First-principles data

formula; symmetry; system; method; HSE06 high-frequency dielectric constant in the independent-particle approximation
orthorhombic CsCl2F; Pnma; wavelength: 193; HSE06 with independent particles; 2.97